Simulation summary

Compound	Symmetry	System	Functional	Remark	Result
Nb2Co	I4/mcm	+1.5% biaxial strain in the (110) plane	r2SCAN+rVV10	-	V/N 15 Å³/atom
Fm-3m Ag(100) on P4/nmm LaOBr(001), fit 2	-	-	r2SCAN+rVV10	this method failed a lab check: work of separation	ideal work of separation (W_sep) 0.378 J m⁻²
Sr3Zn3Al	C2/m	-	r²SCAN	-	modulus of rigidity (G) 15 GPa; Young's modulus 39 GPa
TaNbB2	Amm2	-	r²SCAN	-	unscreened Drude plasma frequency ħω_p 4.91 eV; smallest principal Drude plasma energy ħω_p 4.24 eV; lowest bulk plasmon energy 22.87 eV; plasmonic quality factor −ε1/ε2 at 633 nm 0.02; opaque-surface solar absorptance α_sol 43 %; T_vis of a 10 nm film 24 %
BaCaIn2N2 (barium calcium indium nitride)	Imma	-	r²SCAN	-	lowest zone-center optical phonon frequency (negative if imaginary) -98.67 cm^-1
Sr-Mg-Pt-In compound Sr2MgPt4In3	P-4m2	-	r²SCAN	-	Sr 4d contribution to N(EF) in states per eV per Sr atom 0.36; Pt 5d contribution to N(EF) in states per eV per Pt atom 0.27; In 5s contribution to N(EF) in states per eV per In atom 0.096; In 5p contribution to N(EF) in states per eV per In atom 0.53
Sc6InSi2 (scandium indium silicide)	Immm	-	r²SCAN	-	Sc 3d contribution to N(EF) in states per eV per Sc atom 0.87; In 5s contribution to N(EF) in states per eV per In atom 0.009; In 5p contribution to N(EF) in states per eV per In atom 0.12; Si 3p contribution to N(EF) in states per eV per Si atom 0.12
zinc aluminum telluride	I-4	temperature: 300, grain: 20	Boltzmann equation in PBEsol	-	directionally averaged lattice thermal conductivity κl at room temperature from the phonon BTE with PBEsol force constants 4.57 W/(m·K); smallest eigenvalue of κ_lat (PBEsol, phonon BTE, T = 300 K) 4.50 W/(m·K); ratio of κph in the most conductive direction to that in the least conductive (300 K, Boltzmann equation, PBEsol) 1.05; average fractional linewidth Γ/ω at room temperature from the phonon BTE with PBEsol force constants 0.90 %; coherence fraction κC/κL at room temperature (PBEsol, BTE) 1.00 %; average lattice thermal conductivity for a grain size of 20 nm at room temperature (BTE, PBEsol) 1.43 W/(m·K)
C7H12AgN5S3	P-1	-	r2SCAN+rVV10	-	conduction-band effective mass at 4° from [01−1] 1.5 m_0; conduction-band effective mass at 18° from [111] 2.7 m_0; electron effective mass in a direction tilted 10 degrees from the a axis 7.3 m_0
AgCuO2 (silver copper oxide)	I4_122	-	HSE06	-	theoretical energy band gap 1.4 eV
BaLa2ZnS5 (barium lanthanum zinc sulfide)	I4/mcm	Ba-on-La antisite defect	r2SCAN with HSE06 band edges	further charges may be stable	number of unpaired electrons in the 0 charge state 1; number of unpaired electrons in the -1 charge state 0.00
Cd(0001)/NaErS2(0001) junction	-	-	r2SCAN+rVV10	this method failed a lab check: work of separation	ideal work of separation (W_sep) 0.436 J m⁻²